Calculated properties

- Ca2OsIO6 (space group C2/m, #12): DFT-r2SCAN me* at 5° from a 0.65 m₀, electron effective mass in a direction tilted 5 degrees from the perpendicular to the ab plane 3.6 m₀, effective electron mass in the b direction 4.2 m₀